Computed values

| Compound | Space group | Functional | Result |
|---|---|---|---|
| monoclinic CHF2KO4S2 | P2_1/c, monoclinic | r2SCAN+rVV10 shifted to the HSE06 gap | refractive index at long wavelengths 1.60; electronic permittivity 2.54; refractive index at 589 nm 1.61; birefringence at long wavelengths 0.125; birefringence at 589 nm 0.138; Abbe number 55 |
| monoclinic Ba4Sb2O | P2_1/m, monoclinic | r2SCAN+rVV10 shifted to the HSE06 gap | refractive index at long wavelengths 2.85; electronic permittivity 8.14; refractive index at 589 nm 3.70; birefringence at long wavelengths 0.092; birefringence at 589 nm 0.461; onset of direct absorption at 1 per μm 1.50 eV |
| monoclinic AlBiBaS4 | P2_1/m, monoclinic | r2SCAN shifted to the HSE06 gap + spin-orbit coupling | refractive index at long wavelengths 2.61; electronic permittivity 6.80; refractive index at 589 nm 2.94; birefringence at long wavelengths 0.130; birefringence at 589 nm 0.090; onset of direct absorption at 1 per μm 2.43 eV |
| rhombohedral InSc3S6 | R3, rhombohedral | r2SCAN shifted to the HSE06 gap | refractive index at long wavelengths 2.65; electronic permittivity 7.01; refractive index at 589 nm 2.90; birefringence at long wavelengths 0.004; birefringence at 589 nm 0.016; onset of direct absorption at 1 per μm 2.84 eV |
| tetragonal Fe4OF6 | P4_2/nmc, tetragonal | r2SCAN+U shifted to the HSE06 gap | refractive index at long wavelengths 1.67; electronic permittivity 2.77; refractive index at 589 nm 1.69; birefringence at long wavelengths 0.032; birefringence at 589 nm 0.035; Abbe number 38 |
| Mg2In2Te5 | P-3m1 | r2SCAN+rVV10 shifted to the HSE06 gap | refractive index at long wavelengths 2.88; electronic permittivity 8.30; refractive index at 589 nm 3.45; birefringence at long wavelengths 0.333; birefringence at 589 nm 0.783; onset of direct absorption at 1 per μm 1.55 eV |
| orthorhombic CdTmCsTe3 | Cmcm, orthorhombic | r2SCAN+rVV10 shifted to the HSE06 gap | refractive index at long wavelengths 2.53; electronic permittivity 6.40; refractive index at 589 nm 2.79; birefringence at long wavelengths 0.175; birefringence at 589 nm 0.254; onset of direct absorption at 1 per μm 2.37 eV |
| tetragonal MnRbSb | P4/nmm, tetragonal | r2SCAN+rVV10 shifted to the HSE06 gap | refractive index at long wavelengths 2.78; electronic permittivity 7.75; refractive index at 589 nm 3.54; birefringence at long wavelengths 0.241; birefringence at 589 nm 0.586; onset of direct absorption at 1 per μm 1.79 eV |